Computed values

Crystal & Symmetry & System & Method & Remark & Result \\
\hline
Ga2Hf & I41/amd & valence-band holes & r²SCAN with spin–orbit coupling & The undoped crystal's own electrons and holes change the coefficient by 10 μV/K or more up to 10²¹ per cm³ at 300 K, up to 10²¹ at 600 K and up to 10²¹ at 900 K, and the second set's often at heavier doping and lower temperature too. Those values hang on the overlap, and on giving electrons and holes the same relaxation time. HSE06 gives these bands no gap & peak relaxation-time-normalized power factor at 900 K 4.9 ×10¹⁰ W/(m K² s) \\
NbSe5 & Cmcm & ultrathin sheet, 3-layer & DFT (LDA) & - & D(E) averaged from about 0.2 eV below to about 0.2 eV above E_F 0.348 states/eV per atom \\
GaAlAu6Sr4 & Fmm2 & - & DFT-PBEsol & - & heat of formation -0.66 eV/atom \\
CdZnTe2(001) (P-4m2) [zincblende (100)] on AlSb(100) (F-43m), fit 2 & - & - & r²SCAN+rVV10 with HSE06 band edges & not checked against measurements & valence band lineup (CdZnTe2 measured from AlSb) -0.06 eV; conduction band lineup (CdZnTe2 measured from AlSb) -0.09 eV \\